crystal & symmetry & theory & DOS(E$_F$) (with SOC) [per eV per atom] \\
\hline
Bi2 Ca3 Cu4 O12 Sr2 & I4/mmm & r2SCAN+rVV10 & 0.11 \\